Calculated properties

PBE+D3(BJ) run on Sb2Se2Te (space group R-3m) finished: cell volume (hexagonal axes, 15 atoms) = 418.0 Å³
PBE+D3(BJ) run on Al2PAs (space group P-4m2) finished: cell volume (4 atoms) = 86.07 Å³, volume per atom = 21.52 Å³
DFT (PBE) run on Zr3HfN4 (space group Pm-3m) finished: cell volume = 96.14 Å³, number of formula units Z = 1
r2SCAN+U run on AlMn2O6 (space group P-31m) finished: cell volume = 81.45 Å³, number of formula units Z = 1
r2SCAN+rVV10 run on AlMn2Li2P3 (space group Imm2) finished: cell volume = 275.2 Å³, number of formula units Z = 2, volume per atom = 17.20 Å³
DFT (PBEsol) run on Cu2Pt4IrRh2 (space group Immm) finished: cell volume (Z = 2) = 249.5 Å³, volume per atom = 13.86 Å³
DFT (PBE) run on Ho4Mn7Sn6 (space group Im-3m) finished: cell volume (34 atoms) = 690.2 Å³
r2SCAN+rVV10 run on CaO6Cl2 (space group C2/c) finished: cell volume (Z = 4) = 492.7 Å³
DFT (PBEsol) run on ZnMg4Te5 (space group R-3m) finished: cell volume (hexagonal axes) = 755.3 Å³, number of formula units Z = 3
DFT (PBEsol) run on Pb3CdS3Se (space group R3m) finished: cell volume (hexagonal axes, 24 atoms) = 763.8 Å³
rigid-ion Morse (force field) run on SnZrSr2O6 (space group P4/mmm) finished: cell volume = 139.3 Å³, number of atoms in the cell = 10
DFT (r2SCAN) run on Lu2CuB4O10 (space group P21/c) finished: cell volume (34 atoms) = 300.2 Å³, volume per atom = 8.830 Å³
DFT (PBEsol) run on Co7MnNi2 (space group P3m1) (remark: doubtful) finished: cell volume = 102.8 Å³, number of atoms in the cell = 10, volume per atom = 10.28 Å³
DFT (PBEsol) run on Pb2HgSeS2 (space group C2/c) finished: cell volume (Z = 4) = 606.1 Å³
r2SCAN+U run on MnPuO4(OH)2 (space group Cm) finished: cell volume (Z = 2) = 225.8 Å³
DFT (r2SCAN) run on Li2BeTeBr2 (space group P63mc) finished: cell volume (12 atoms) = 290.3 Å³, volume per atom = 24.19 Å³
DFT (PBE) run on 3R-ScCuO2 finished: cell volume (hexagonal axes) = 157.2 Å³, number of formula units Z = 3
DFT (r2SCAN) run on Zn2CoSc3 (space group P4/mmm) finished: cell volume (6 atoms) = 105.6 Å³
DFT (r2SCAN) run on Ca2AsH (space group R-3m) finished: cell volume (hexagonal axes) = 275.4 Å³, number of atoms in the cell = 12
DFT (PBEsol) run on Ru7Rh2 (space group P-31m) finished: cell volume = 120.6 Å³, number of formula units Z = 1
DFT (r2SCAN) run on CrFeCoO4 (space group Imma) finished: cell volume (28 atoms) = 287.0 Å³
WC run on BiAgCaBa (space group F-43m) finished: cell volume (Z = 4) = 502.1 Å³, volume per atom = 31.38 Å³
rVV10 run on ScBiSeTe2 (space group R-3m) finished: cell volume (hexagonal axes, 30 atoms) = 941.9 Å³
DFT (r2SCAN) run on Sn2ZnIr2 (space group Immm) finished: cell volume = 176.8 Å³, number of atoms in the cell = 10